Simulation summary

Crystal  Symmetry  System  Functional  Result
Au1 Ni1 Sn2  #164  119Sn Mössbauer spectrum  r²SCAN  δ<sub>IS</sub> (Sn, rel. to CaSnO<sub>3</sub> or SnO<sub>2</sub>) 1.91 mm/s; nuclear quadrupole splitting of Sn -0.62 mm/s; V<sub>zz</sub> at the Sn nucleus 7.45 ×10²¹ V/m²; EFG asymmetry (Sn) 0.00
Co1 Mg3 O4  #65  at a temperature of 300 K  r2SCAN+U  100 × F<sub>cubic</sub>/F<sub>harmonic</sub> at classical thermal displacements 13; % of heat-carrying phonon scattering from 4ph processes 7; off-diagonal contribution to lattice thermal conductivity in percent 2